W₂VN₃ (space group Immm, No. 71) was studied in PBEsol (remark: not the ground state), where its cell volume (12 atoms) equals 115.5 Å³.

Si₇C (space group Amm2, No. 38) was studied in SG4, where its volume of the conventional unit cell equals 273.0 Å³ and its number of formula units Z equals 2.

rock-salt lithium hydride was studied in PET-MAD-S 1.6 (machine-learned potential), where its unit cell volume (Z = 4) equals 64.08 Å³.

germanium dioxide (space group I4₁/amd, No. 141) was studied in MACE-MPA-0 (machine-learned potential), where its cell volume (Z = 4) equals 130.1 Å³.

Cr₃Fe₃Ge₂ (space group P-6m2, No. 187) was studied in PBE, where its cell volume V (Z = 1) equals 96.58 Å³ and its volume per atom equals 12.07 Å³.

Within MACE-MPA-0 (machine-learned potential), KH₂PO₃S (space group Cm, No. 8) is found to have a unit cell volume of 243.1 Å³ and a number of atoms in the cell of 16.

Within r2SCAN, YZnPO (space group R-3m, No. 166) is found to have a unit-cell volume (hexagonal axes) of 393.8 Å³ and a number of formula units Z of 6.

Within r2SCAN, Mg₄Zn₃Sn (space group P4/mmm, No. 123) is found to have a unit-cell volume (8 atoms) of 151.1 Å³.

Within r²SCAN+rVV10, yttrium(III) telluride (space group R-3m, No. 166) is found to have a cell volume V (hexagonal axes) of 518.4 Å³ and a number of formula units Z of 3.

Within HSE06, LaAuZnAs₂ (space group P3m1, No. 156) is found to have a unit cell volume (5 atoms) of 113.5 Å³.

Within r²SCAN+rVV10, NiSc₇I₁₂ (space group R-3, No. 148) is found to have a unit cell volume (hexagonal axes, 60 atoms) of 1922 Å³.

AuSCN (space group R3m, No. 160) was studied in r2SCAN, where its unit cell volume (hexagonal axes) equals 254.3 Å³, its number of formula units Z equals 3 and its volume per atom equals 21.19 Å³.

Within r²SCAN+rVV10, Hf₃Bi₂Te₂ (space group C2/m, No. 12) is found to have a conventional cell volume (14 atoms) of 378.7 Å³ and a volume per atom of 27.05 Å³.

CrPt₅ (space group P4/mmm, No. 123) was studied in vdW-DF2, where its unit-cell volume equals 99.18 Å³, its number of formula units Z equals 1 and its volume per atom equals 16.53 Å³.

Within BEEF-vdW, copper germanium telluride (space group Cm, No. 8) is found to have a unit cell volume (Z = 2) of 341.6 Å³.

Sc₂PS (space group C2/m, No. 12) was studied in r2SCAN, where its cell volume (8 atoms) equals 146.5 Å³.